{"compound": "As4Se2S3", "space_group": "C2/c, monoclinic", "system": "-3.6% uniaxial strain parallel to [100]", "method": "r2SCAN+rVV10", "remark": "doubtful", "imaginary refractive index (589 nm)": 0.930}